Computed values

Calculations on infinite-layer LaNiO2 with PBEsol+DMFT yield a linear specific heat coefficient γ of 30.736 mJ/(mol K²).